Calculated properties

Q: What does DFT (r2SCAN) give for GaAl5As6 (No. 21)?
A: The lowest optical phonon at the zone centre (negative if imaginary) is 88.52 cm⁻¹, the mean linear thermal expansion coefficient at 300 K is 4.645 10⁻⁶/K, the mean Grüneisen parameter at 300 K is 0.658, the heat capacity at constant pressure at 300 K is 266.4 J/(mol K) and the entropy at 298.15 K is 328.0 J/(mol K).

Task: estimate the DFT (r2SCAN) result for CaPbTe2 (No. 166).
Answer: lowest optical phonon at the zone centre (negative if imaginary) 52.66 cm⁻¹, mean linear thermal expansion coefficient at 300 K 17.57 10⁻⁶/K, thermal expansion coefficient across the c axis at 300 K 18.78 10⁻⁶/K, thermal expansion coefficient along the c axis at 300 K 15.16 10⁻⁶/K, mean Grüneisen parameter at 300 K 1.810 and heat capacity at constant pressure at 300 K 100.56 J/(mol K)

Q: What does DFT (PBEsol) give for B19 MoRh?
A: The lowest optical phonon at the zone centre (negative if imaginary) is 79.44 cm⁻¹, the mean linear thermal expansion coefficient at 300 K is 6.821 10⁻⁶/K, the mean Grüneisen parameter at 300 K is 2.174, the heat capacity at constant pressure at 300 K is 48.44 J/(mol K) and the entropy at 298.15 K is 60.72 J/(mol K).

Task: estimate the DFT (r2SCAN) result for Mg2PtAg (Fm-3m).
Answer: lowest optical phonon at the zone centre (negative if imaginary) 90.73 cm⁻¹, mean linear thermal expansion coefficient at 300 K 16.21 10⁻⁶/K, mean Grüneisen parameter at 300 K 2.075, heat capacity at constant pressure at 300 K 97.08 J/(mol K) and entropy at 298.15 K 144.52 J/(mol K)

Task: estimate the PET-OMAD-S (machine-learned potential) result for InGaAl2Sb4 (No. 115).
Answer: lowest optical phonon at the zone centre (negative if imaginary) 42.18 cm⁻¹, mean linear thermal expansion coefficient at 300 K 3.447 10⁻⁶/K, mean Grüneisen parameter at 300 K 0.378, heat capacity at constant pressure at 300 K 187.60 J/(mol K) and entropy at 298.15 K 300.24 J/(mol K)

Q: What does PET-OMAD-S (machine-learned potential) give for PtCu3 (No. 65)?
A: The lowest optical phonon at the zone centre (negative if imaginary) is 80.92 cm⁻¹, the mean linear thermal expansion coefficient at 300 K is 12.52 10⁻⁶/K, the mean Grüneisen parameter at 300 K is 2.151, the heat capacity at constant pressure at 300 K is 97.24 J/(mol K) and the entropy at 298.15 K is 139.76 J/(mol K).

Q: What does DFT (PBEsol) give for InAl4Sb5 (I-4)?
A: The lowest optical phonon at the zone centre (negative if imaginary) is 62.01 cm⁻¹, the mean linear thermal expansion coefficient at 300 K is 3.913 10⁻⁶/K, the mean Grüneisen parameter at 300 K is 0.477, the heat capacity at constant pressure at 300 K is 231.1 J/(mol K) and the entropy at 298.15 K is 354.4 J/(mol K).

Task: estimate the DFT (r2SCAN) result for CSi5 (Imm2).
Answer: lowest optical phonon at the zone centre (negative if imaginary) 139.4 cm⁻¹, mean linear thermal expansion coefficient at 300 K 2.772 10⁻⁶/K, mean Grüneisen parameter at 300 K 0.528, heat capacity at constant pressure at 300 K 110.16 J/(mol K) and entropy at 298.15 K 96.18 J/(mol K)

Task: estimate the PET-OMAD-S (machine-learned potential) result for V3PdN (No. 221).
Answer: lowest optical phonon at the zone centre (negative if imaginary) 169.4 cm⁻¹, mean linear thermal expansion coefficient at 300 K 7.671 10⁻⁶/K, mean Grüneisen parameter at 300 K 1.833, heat capacity at constant pressure at 300 K 104.40 J/(mol K) and entropy at 298.15 K 126.20 J/(mol K)

Task: estimate the DFT (PBEsol) result for TiCuAl2 (No. 123).
Answer: lowest optical phonon at the zone centre (negative if imaginary) 163.0 cm⁻¹, mean linear thermal expansion coefficient at 300 K 11.49 10⁻⁶/K, mean Grüneisen parameter at 300 K 1.650, heat capacity at constant pressure at 300 K 91.84 J/(mol K) and entropy at 298.15 K 102.72 J/(mol K)

Q: What does DFT (r2SCAN) give for Sc3AlO (No. 221)?
A: The lowest optical phonon at the zone centre (negative if imaginary) is 230.0 cm⁻¹, the mean linear thermal expansion coefficient at 300 K is 10.27 10⁻⁶/K, the mean Grüneisen parameter at 300 K is 1.536, the heat capacity at constant pressure at 300 K is 112.35 J/(mol K) and the entropy at 298.15 K is 120.55 J/(mol K).

Q: What does PET-OMAD-S (machine-learned potential) give for CdBeSe2 (No. 8)?
A: The lowest optical phonon at the zone centre (negative if imaginary) is 38.62 cm⁻¹, the mean linear thermal expansion coefficient at 300 K is 5.929 10⁻⁶/K, the mean Grüneisen parameter at 300 K is 0.635, the heat capacity at constant pressure at 300 K is 89.32 J/(mol K) and the entropy at 298.15 K is 131.76 J/(mol K).

Task: estimate the DFT (r2SCAN) result for beta-ZrSi.
Answer: lowest optical phonon at the zone centre (negative if imaginary) 159.9 cm⁻¹, mean linear thermal expansion coefficient at 300 K 7.393 10⁻⁶/K, mean Grüneisen parameter at 300 K 1.587, heat capacity at constant pressure at 300 K 44.54 J/(mol K) and entropy at 298.15 K 47.64 J/(mol K)
As measured, ZrSi (phase not stated) has a linear thermal expansion coefficient of 8.3 10⁻⁶/K.

Task: estimate the PET-OMAD-S (machine-learned potential) result for Sc2O3 (R-3).
Answer: lowest optical phonon at the zone centre (negative if imaginary) 182.8 cm⁻¹, mean linear thermal expansion coefficient at 300 K 7.646 10⁻⁶/K, mean Grüneisen parameter at 300 K 1.195, heat capacity at constant pressure at 300 K 97.00 J/(mol K) and entropy at 298.15 K 83.65 J/(mol K)
When Sc2O3 (Ia-3) is measured, the linear thermal expansion coefficient is 8.1 10⁻⁶/K (single crystal). When Sc2O3 (cubic, Ia-3) is measured, the heat capacity is 94 J/(mol K). When Sc2O3 (phase not stated) is measured, the standard entropy is 18.4 cal/(mol K) (298.15 K, includes estimated entropy below lowest measured temperature, cryogenic calorimetry).

Q: What does DFT (PBEsol) give for Sc2GaN3 (P-3m1)?
A: The lowest optical phonon at the zone centre (negative if imaginary) is 115.8 cm⁻¹, the mean linear thermal expansion coefficient at 300 K is 9.181 10⁻⁶/K, the thermal expansion coefficient across the c axis at 300 K is 8.758 10⁻⁶/K, the thermal expansion coefficient along the c axis at 300 K is 10.03 10⁻⁶/K, the mean Grüneisen parameter at 300 K is 1.976 and the heat capacity at constant pressure at 300 K is 117.48 J/(mol K).

Q: What does PET-OMAD-S (machine-learned potential) give for VRuAs (F-43m)?
A: The lowest optical phonon at the zone centre (negative if imaginary) is 216.6 cm⁻¹, the mean linear thermal expansion coefficient at 300 K is 8.241 10⁻⁶/K, the mean Grüneisen parameter at 300 K is 1.905, the heat capacity at constant pressure at 300 K is 69.51 J/(mol K) and the entropy at 298.15 K is 83.85 J/(mol K).

Task: estimate the DFT (PBEsol) result for KTe (No. 55).
Answer: lowest optical phonon at the zone centre (negative if imaginary) 16.42 cm⁻¹, mean linear thermal expansion coefficient at 300 K 37.95 10⁻⁶/K, mean Grüneisen parameter at 300 K 1.659, heat capacity at constant pressure at 300 K 3.115 k_B per atom and entropy at 298.15 K 5.864 k_B per atom

Task: estimate the DFT (r2SCAN) result for InBPAs (No. 25).
Answer: lowest optical phonon at the zone centre (negative if imaginary) 90.73 cm⁻¹, mean linear thermal expansion coefficient at 300 K 5.910 10⁻⁶/K, mean Grüneisen parameter at 300 K 0.883, heat capacity at constant pressure at 300 K 84.48 J/(mol K) and entropy at 298.15 K 99.24 J/(mol K)

Task: estimate the DFT (r2SCAN) result for VIrGe (No. 216).
Answer: lowest optical phonon at the zone centre (negative if imaginary) 220.9 cm⁻¹, mean linear thermal expansion coefficient at 300 K 5.860 10⁻⁶/K, mean Grüneisen parameter at 300 K 1.556, heat capacity at constant pressure at 300 K 69.15 J/(mol K) and entropy at 298.15 K 85.62 J/(mol K)

Task: estimate the DFT (PBEsol) result for MgZrCuAg (No. 216).
Answer: lowest optical phonon at the zone centre (negative if imaginary) 105.5 cm⁻¹, mean linear thermal expansion coefficient at 300 K 12.38 10⁻⁶/K, mean Grüneisen parameter at 300 K 1.712, heat capacity at constant pressure at 300 K 97.76 J/(mol K) and entropy at 298.15 K 146.16 J/(mol K)

Task: estimate the DFT (PBEsol) result for GaPSSe3 (No. 1).
Answer: lowest optical phonon at the zone centre (negative if imaginary) 53.03 cm⁻¹, mean electronic relative permittivity 7.461, mean linear thermal expansion coefficient at 300 K 14.47 10⁻⁶/K, mean Grüneisen parameter at 300 K 0.581, heat capacity at constant pressure at 300 K 136.44 J/(mol K) and entropy at 298.15 K 205.74 J/(mol K)

Q: What does DFT (PBEsol) give for ScPdSn (No. 216)?
A: The lowest optical phonon at the zone centre (negative if imaginary) is 154.3 cm⁻¹, the mean linear thermal expansion coefficient at 300 K is 10.16 10⁻⁶/K, the mean Grüneisen parameter at 300 K is 1.662, the heat capacity at constant pressure at 300 K is 74.49 J/(mol K) and the entropy at 298.15 K is 110.40 J/(mol K).

Task: estimate the DFT (PBEsol) result for scheelite SrWO4 (I41/a).
Answer: lowest optical phonon at the zone centre (negative if imaginary) 67.12 cm⁻¹, mean linear thermal expansion coefficient at 300 K 11.82 10⁻⁶/K, mean Grüneisen parameter at 300 K 1.143, heat capacity at constant pressure at 300 K 116.64 J/(mol K) and entropy at 298.15 K 141.72 J/(mol K)
Experimentally, it has a linear thermal expansion coefficient of 10.5 10⁻⁶/K (scheelite, single crystal, along a), a heat capacity of 125.5 J/(mol K) (298 K) and a standard entropy of 138 J/(mol K) (tetragonal).

Task: estimate the PET-OMAD-S (machine-learned potential) result for InAlPAs (R3m).
Answer: lowest optical phonon at the zone centre (negative if imaginary) 56.51 cm⁻¹, mean linear thermal expansion coefficient at 300 K 4.274 10⁻⁶/K, thermal expansion coefficient across the c axis at 300 K 5.175 10⁻⁶/K, thermal expansion coefficient along the c axis at 300 K 2.474 10⁻⁶/K, mean Grüneisen parameter at 300 K 0.542 and heat capacity at constant pressure at 300 K 89.72 J/(mol K)